DFT results

HSE gives CrPt12Zn3 [P4/mmm] (remark: doubtful: it includes the strain energy of another functional's geometry) an E_f of -0.42 eV per atom. r²SCAN predicts that LaTiCu2Ga [I-4m2] (cell parameters taken from LaTiIr2Ga) has a ρ_0λ along c of 24.47 10⁻¹⁶ Ω m². HSE predicts that Ag on Cd's site next to a vacancy of Cd in zinc-blende CdTe [F-43m] (remark: Ag_Cd–v_Cd can rearrange into a lower defect) has a binding energy of the complex (positive = bound) for Fermi level at the valence band maximum of 0.34 eV, a binding energy of the complex (positive = bound) for Fermi level in the middle of the gap of -0.11 eV and a binding energy of the complex (positive = bound) for neutral pair from neutral constituents of 0.34 eV. DD-RSH-CAM gives lithium at the zinc position in Mg2ZnP2 [P3m1] a (0/−) thermodynamic transition level above the valence band edge of 0.00 eV and a (0/−) thermodynamic transition level below the conduction band edge of 1.76 eV. r²SCAN predicts that VSn2 on GaN(10-10) has an interfacial energy σ of 1.31 J/m2. HSE06+D3 predicts that N2O [Pnma] has a computed band gap of 7.61 eV. DD-r2SCANH gives Cs3Li3P2 [R-3m] a computed direct band gap of 2.995 eV. HSE gives a random alloy of Ga0.111Al0.889Sb [F-43m] a computed energy gap including spin-orbit interaction of 1.51 eV, a computed minimum direct band gap of 2.09 eV and a computed band gap bowing parameter of 0.03 eV. r²SCAN predicts that Ga(OH)2Cl [Cc] has a cell volume per atom of 11.9 Å^3/atom. r2SCAN+rVV10 predicts that Au4In2Bi3 [C2/m] has an average atomic basin volume of gold from Bader analysis of 24.1 Å3, an average atomic basin volume of indium from Bader analysis of 19.8 Å3 and an average atomic basin volume of bismuth from Bader analysis of 28.3 Å3. r2SCAN+rVV10 with HSE06 band edges gives As on Se's site in CdSe [P63mc] (site 2a at 0 0 0.19, in the growth that favours it most) (remark: further charges may be stable) a defect formation energy at the valence band maximum (q = +2) of 1.18 eV, a defect formation energy at the valence band maximum (q = +1) of 1.14 eV, a defect formation energy at the valence band maximum (q = 0) of 0.95 eV and a defect formation energy at the valence band maximum (q = -1) of 1.76 eV. r2SCAN+rVV10 gives BaTe5 [Cmmm] an imaginary part of the interband dielectric function at 3 eV of 6.7 and an imaginary part of the interband dielectric function at 5 eV of 5.2. r²SCAN gives Rb2TlYF6 [P2_1/c] a main component V_zz of the EFG tensor at Rb of -2.91 ×10²¹ V/m², a quadrupole asymmetry parameter for rubidium of 0.81, an absolute value of the nuclear quadrupole coupling constant of rubidium of 9.41 MHz, a Rb NQR frequency ν_NQR (highest line) of 5.19 MHz, a main component V_zz of the EFG tensor at Tl of -4.14 ×10²¹ V/m² and a quadrupole asymmetry parameter for thallium of 0.54. HSE06+BSE gives BaPbF6 [R-3] (+2.25% shear strain between [1-100] and [0001]) an E_b^exc of the direct-exciton ground state of 2.119 eV, an E_opt (first bright exciton) of 3.704 eV and an index of refraction n at a wavelength of 589 nm accounting for electron-hole attraction of 1.732. r²SCAN predicts that K3NbO3S [P2_1/m] has an E_f of -2.19 eV per atom. r2SCAN+rVV10 gives Rb3Nd2TbTe6 [C2/m] a number of electrons in occupied 4p states per Rb atom of 6.0, a mean energy of the filled rubidium 4p states measured from the valence band edge of -11.06 eV, a number of electrons in occupied 5d states per Nd atom of 1.8, a number of electrons in occupied 5d states per Tb atom of 1.8, a number of electrons in occupied 5s states per Te atom of 1.7 and a mean energy of the filled tellurium 5s states measured from the valence band edge of -9.93 eV. r²SCAN gives Li3Sc2PuSe6 [C2/m] a main component V_zz of the EFG tensor at Sc of -0.126 ×10²¹ V/m², a quadrupole asymmetry parameter for scandium of 0.20, an absolute value of the nuclear quadrupole coupling constant of scandium of 0.672 MHz and a Sc NQR frequency ν_NQR (highest line) of 0.143 MHz. r²SCAN predicts that Ag2GeS3 [Cmc2_1] has an axial thermal expansivity (1/a)(da/dT) at 300 K of 8.2 ppm/K, a b-axis CTE at 300 K of 22.0 ppm/K and a linear thermal expansion coefficient along the c axis at 300 K of -9.8 ppm/K. GGA-PBEsol predicts that TiRuSi [P-62m] has an E_f of -0.88 eV per atom. LDA gives platinum at the nickel position (next to 12 Ni) in CrNi3 [P4/mmm] (site fraction 1/27) a DOS within ~0.4 eV of E_F of 1.441 states/eV per atom. r2SCAN+rVV10 predicts that Sr4NTe2 [I4/mmm] has a CIE L* of 42, a colour parameter a* of -3, a CIE 1976 b* coordinate of -12 and a CIE 1976 a,b chroma of 12. r2SCAN+rVV10 gives SnBi2Sb2 [R-3m] an E_f of 0.04 eV per atom. r²SCAN gives BaTi(PO4)2 [C2/m] a main component V_zz of the EFG tensor at Ba of -8.59 ×10²¹ V/m², a quadrupole asymmetry parameter for barium of 0.06, an absolute value of the nuclear quadrupole coupling constant of barium of 49.0 MHz, a Ba NQR frequency ν_NQR (highest line) of 24.5 MHz, a main component V_zz of the EFG tensor at Ti of -3.92 ×10²¹ V/m² and a quadrupole asymmetry parameter for titanium of 0.11. HSE gives the germanium vacancy in AgGeSbO5 [C2/c] (remark: further charges may be stable) a (+/−) thermodynamic transition level above the valence band edge of 0.51 eV, a (+/−) thermodynamic transition level below the conduction band edge of 1.59 eV, a (−/2−) thermodynamic transition level above the valence band edge of 1.57 eV, a (−/2−) thermodynamic transition level below the conduction band edge of 0.54 eV, a (2−/3−) thermodynamic transition level above the valence band edge of 1.90 eV and a (2−/3−) thermodynamic transition level below the conduction band edge of 0.21 eV. HSE predicts that cadmium at the calcium position in CaPtPdIn [F-43m] (site fraction 1/8) has an energy of substitution of 0.61 eV. r2SCAN+rVV10 gives CaAu2F12 [C2] a NN Au–F separation of 1.88 Å and a NN Ca–F separation of 2.26 Å. r2SCAN+rVV10 predicts that La4PtTeSe2 [P2/m] has an imaginary part of the interband dielectric function at 3 eV of 5.3 and an imaginary part of the interband dielectric function at 5 eV of 8.2. r2SCAN+U gives Sr2FeAlO5 [Cmc2_1] a cell volume per atom of 13.0 Å^3/atom. r²SCAN gives Ba5Sn2 [C2/c] a C46 of 2.5 GPa. r2SCAN+U predicts that Ni5O6 [C2/m] has a highest magnetic moment on any atom of 1.66 Bohr magnetons, a saturation magnetization of 0.44 T and a modulus of the electron spin polarization P(E_F) of 100 %. r²SCAN gives Bi at infinite dilution in β-MnNi (remark: it replaces Mn) a ΔH_sol at saturation of 1.82 eV and a volume change of 10.8 Å³ per solute atom. r2SCAN + SOC gives Ba4SrHf5O15 [R-3m] an energy separation of the spin-split valence bands of 0.00 meV, a linear spin-splitting coefficient for holes of 0.00 eV Å, a Δ_SO (conduction band) of 0.27 eV, a SOC-induced conduction-band spin splitting of 0.00 meV and a coefficient α of the linear-in-k spin splitting in the conduction band of 0.00 eV Å.